At the DFT-r2SCAN level, PbCe2Si2S8 (Cc, No. 9) shows a unit-cell volume of 1274 Å³ and a number of atoms in the cell of 52.
According to DFT-PBEsol, WTaFe2 (Fm-3m) has a unit-cell volume of 216.3 Å³ and a number of formula units Z of 4.
At the GFN1-xTB (tight binding) level, zinc-blende GaAs (F-43m) shows a unit-cell volume of 192.7 Å³, a number of atoms in the cell of 8 and a volume per atom of 24.09 Å³.
At the revTPSS level, BSbO4 (P6422) shows a unit-cell volume of 267.0 Å³ and a number of formula units Z of 3.
According to DFT-r2SCAN, Co2NiIr2Al5 (P-1, No. 2) has a unit-cell volume of 246.8 Å³ and a number of atoms in the cell of 20.
At the DFT-HSE06 level, CaYCu2Sn2 (P-3m1, No. 164) shows a unit-cell volume (Z = 1) of 136.6 Å³ and a volume per atom of 22.77 Å³.
At the DFT-r2SCAN level, Pt5InSi (P4/mmm, No. 123) shows a unit-cell volume of 111.2 Å³ and a number of formula units Z of 1.
According to DFT-PBEsol, Ca3Pt4Si2 (C2/m) has a unit-cell volume of 349.8 Å³ and a number of atoms in the cell of 18.
According to PET-OMat-S (machine-learned potential), Ti6BSb2 (P-62m, No. 189) has a unit-cell volume of 151.5 Å³, a number of atoms in the cell of 9 and a volume per atom of 16.84 Å³.
According to DFT-PBEsol, Cs2CoF5 (P4/mmm, No. 123) has a unit-cell volume (8 atoms) of 167.4 Å³ and a volume per atom of 20.93 Å³.
According to PET-OMAD-S+D3(BJ) (machine-learned potential), LaYGeI2 (P2/m, No. 10) has a unit-cell volume (Z = 2) of 315.0 Å³.
At the SevenNet-l3i5 (machine-learned potential) level, wurtzite indium(III) phosphide (P63mc, No. 186) shows a unit-cell volume (Z = 2) of 105.8 Å³.
At the DFT-HSE06 level, CdSr2O3 (C2/c) shows a unit-cell volume (24 atoms) of 375.4 Å³.
According to r²SCAN+D3(BJ), boron monoselenide (R-3m, No. 166) has a unit-cell volume (hexagonal axes) of 194.0 Å³ and a number of atoms in the cell of 12.
At the DFT-r2SCAN level, Cr3Ni3Pd (I4mm, No. 107) shows a unit-cell volume of 172.8 Å³ and a number of atoms in the cell of 14.
At the DFT-r2SCAN level, Y2Ir (Pnnm, No. 58) shows a unit-cell volume (6 atoms) of 155.9 Å³ and a volume per atom of 25.98 Å³.
At the DFT-PBEsol level, Ti3Cu (Pm-3n) shows a unit-cell volume (8 atoms) of 119.5 Å³.
According to PET-OMat-S (machine-learned potential), MgPrZn (P-62m, No. 189) has a unit-cell volume of 223.6 Å³, a number of formula units Z of 3 and a volume per atom of 24.84 Å³.
At the DFT-r2SCAN level, SnGe7 (P-43m) shows a unit-cell volume of 194.6 Å³ and a number of formula units Z of 1.
According to DFT-r2SCAN, Hf6VBi2 (P-62m, No. 189) has a unit-cell volume of 198.5 Å³ and a number of atoms in the cell of 9.
According to DFT (LDA), SrIr2Sn2 (P4/nmm, No. 129) has a unit-cell volume (10 atoms) of 213.0 Å³.
According to DFT-HSE06, Rh2PtAl4 (R-3m, No. 166) has a unit-cell volume (hexagonal axes) of 308.3 Å³ and a number of atoms in the cell of 21.
At the DFT-r2SCAN level, HfTi2Ru4Al (Pmmm, No. 47) shows a unit-cell volume (8 atoms) of 118.2 Å³ and a volume per atom of 14.77 Å³.
At the DFT-r2SCAN level, magnesium niobate (R3, No. 146) shows a unit-cell volume (hexagonal axes) of 329.9 Å³ and a number of atoms in the cell of 27.